First-principles data

With r²SCAN, we obtain for Pu2Ir3Zn intermetallic (R-3m) a magnetic moment of 0.00 μB/formula unit. With r²SCAN, we obtain for Al2NbO5 (P-1) a net magnetic moment of 0.00 μB per formula unit. Calculations on Gd2Y6Rh5B12 (gadolinium yttrium rhodium boride) (C2/m) with PBE+U (remark: another spin order may be lower) yield a total spin moment per formula unit of 14.45 μB. Calculations on ZnMoF6 (zinc molybdenum fluoride) (P-31c) with r2SCAN+U yield a net magnetic moment of 0.00 μB/formula unit. Calculations on Ti2AgZn intermetallic (P4/mmm) with vdW-DF (remark: other calculations of this phase find no net moment) yield a magnetic moment of 0.99 μB/formula unit. Calculations on NaLuS2 (sodium lutetium sulfide) (R-3m) with r²SCAN yield a magnetic moment per formula unit of 0.00 μB. With r2SCAN+rVV10, we obtain for Sr4As3 (strontium arsenide) (Pbam) a net magnetic moment of 0.00 μB per formula unit. With r²SCAN, we obtain for Mg6As (Pm) a total spin moment of 0.00 μB/formula unit. Calculations on Co2NiCu2 intermetallic (R-3m) with PBEsol (remark: other calculations of this phase find no net moment) yield a net magnetic moment per formula unit of 3.88 μB. With r²SCAN, we obtain for Ba4Sn3O10 (barium tin oxide) (Cmce) a total magnetic moment of 0.00 μB/formula unit. Calculations on Ca2BN2(N3) (C2/m) with r²SCAN yield a net magnetic moment per formula unit of 0.00 μB. Calculations on Rh2Si (rhodium silicide) (Pnma) with r2SCAN+D4 yield a magnetic moment per formula unit of 0.00 μB.